{"formula": "BaMg2O3", "sg": "Immm, #71", "xc": "PET-OMAD-S (machine-learned potential)", "unit-cell volume [Å³]": 158.3, "number of formula units Z": 2, "volume per atom [Å³]": 13.19}
{"formula": "SrAg2GeS4", "sg": "I222", "xc": "DFT (PBEsol)", "cell volume [Å³]": 347.8, "number of atoms in the cell": 16, "volume per atom [Å³]": 21.74}
{"formula": "Bi2CsO6Rb2Sc", "sg": "P-3m1, #164", "xc": "DFT (r2SCAN)", "cell volume (12 atoms) [Å³]": 247.6}
{"formula": "cubic germanium selenide", "xc": "PET-MAD-S 1.6 (machine-learned potential)", "unit cell volume (Z = 4) [Å³]": 179.3}
{"formula": "S4Se4Sn3Ti", "sg": "P3m1, #156", "xc": "HSE06+D3(BJ)", "cell volume V [Å³]": 269.5, "number of formula units Z": 1}
{"formula": "K3S4U", "sg": "P2/c, #13", "xc": "r2SCAN+rVV10", "unit cell volume (16 atoms) [Å³]": 450.2}
{"formula": "NbSi3C2Ge2", "sg": "Amm2", "xc": "PET-MAD-S 1.6 (machine-learned potential)", "remark": "doubtful: it relaxed to a cell whose proportions differ from the given one's by over 8%", "unit cell volume [Å³]": 251.1, "number of atoms in the cell": 16}
{"formula": "KNb2PS10", "sg": "Pca2_1, #29", "xc": "r2SCAN+rVV10", "unit-cell volume (56 atoms) [Å³]": 1298, "volume per atom [Å³]": 23.17}
{"formula": "Cu3LiS4Ti", "sg": "P-43m, #215", "xc": "r2SCAN+rVV10", "volume of the unit cell [Å³]": 161.4, "number of atoms in the cell": 9}
{"formula": "In2Ni4Sb2Ti3Zr", "sg": "C2, #5", "xc": "PET-OMat-S (machine-learned potential)", "volume of the conventional unit cell [Å³]": 431.9, "number of formula units Z": 2}
{"formula": "InGaSc2O6", "sg": "Cm", "xc": "SevenNet-0 (machine-learned potential)", "volume of the unit cell [Å³]": 263.0, "number of formula units Z": 2, "volume per atom [Å³]": 13.15}
{"formula": "Cu2CdSnSe2S2", "sg": "Fmm2", "xc": "DFT (PBEsol)", "volume of the unit cell [Å³]": 713.0, "number of formula units Z": 4}
{"formula": "silver bismuth telluride", "sg": "I-42d, #122", "xc": "DFT (PBEsol)", "unit-cell volume (16 atoms) [Å³]": 591.4}
{"formula": "Mn2O4Sc", "sg": "Imma, #74", "xc": "PBE+U", "cell volume V [Å³]": 342.2, "number of atoms in the cell": 28}
{"formula": "Cu9GdSn4", "sg": "I4/mcm, #140", "xc": "PBE+U", "unit cell volume (Z = 4) [Å³]": 933.0, "volume per atom [Å³]": 16.66}
{"formula": "PtNiGeSi", "sg": "Pm", "xc": "DFT (PBE)", "conventional cell volume [Å³]": 116.5, "number of formula units Z": 2, "volume per atom [Å³]": 14.56}
{"formula": "Be2GaGeLa2", "sg": "P6_3mc, #186", "xc": "DFT (r2SCAN)", "unit cell volume [Å³]": 256.8, "number of formula units Z": 2}
{"formula": "lanthanum indate", "sg": "P6_3/mmc, #194", "xc": "MACE-MPA-0 (machine-learned potential)", "unit cell volume (Z = 2) [Å³]": 161.0, "volume per atom [Å³]": 16.10}
{"formula": "CrO7RuSb", "sg": "Cc, #9", "xc": "r2SCAN+U+rVV10", "unit cell volume (Z = 4) [Å³]": 418.8, "volume per atom [Å³]": 10.47}
{"formula": "AgPt2Sr2", "sg": "C2/c, #15", "xc": "DFT (r2SCAN)", "unit-cell volume (Z = 4) [Å³]": 480.4}
{"formula": "Nb3W", "sg": "Pm-3n", "xc": "r2SCAN+SOC", "cell volume V [Å³]": 142.1, "number of formula units Z": 2, "volume per atom [Å³]": 17.76}
{"formula": "B4GaMg", "sg": "P6/mmm, #191", "xc": "DFT (PBEsol)", "unit-cell volume [Å³]": 55.79, "number of formula units Z": 1}
{"formula": "TiInSi", "sg": "Cmcm", "xc": "HSE12", "volume of the unit cell [Å³]": 205.7, "number of atoms in the cell": 12}
{"formula": "Ga3PAs2", "sg": "I-4m2", "xc": "DFT (LDA)", "volume of the unit cell [Å³]": 256.1, "number of atoms in the cell": 12, "volume per atom [Å³]": 21.34}
{"formula": "ordered Mg0.5Zn0.5O", "sg": "Cm, #8", "xc": "DFT (LDA)", "cell volume V (24 atoms) [Å³]": 279.3, "volume per atom [Å³]": 11.64}
{"formula": "PdAu2", "sg": "C2/m", "xc": "EAM (force field)", "unit cell volume (Z = 4) [Å³]": 194.5, "volume per atom [Å³]": 16.21}
{"formula": "HfMgO12Sc6", "sg": "C2, #5", "xc": "DFT (PBE)", "conventional cell volume (Z = 2) [Å³]": 567.7}
{"formula": "BiGaO3", "sg": "Pcca", "xc": "r2SCAN+rVV10", "conventional cell volume [Å³]": 273.8, "number of atoms in the cell": 20}
{"formula": "CrO4Sn", "sg": "C2/m, #12", "xc": "r2SCAN+U", "cell volume [Å³]": 130.2, "number of atoms in the cell": 12}
{"formula": "Nb2Pd3PtTi6", "sg": "I4mm, #107", "xc": "DFT (r2SCAN)", "cell volume V [Å³]": 386.9, "number of formula units Z": 2}
{"formula": "FeGe3Ir4Sr2", "sg": "P-4m2, #115", "xc": "DFT (r2SCAN)", "volume of the unit cell [Å³]": 186.3, "number of atoms in the cell": 10}
{"formula": "PbSbTi6", "sg": "Pm-3, #200", "xc": "DFT (r2SCAN)", "conventional cell volume (8 atoms) [Å³]": 146.6}